## CoO4Zn2 in P4_122, No. 91
r2SCAN+U results
bulk modulus: 185 GPa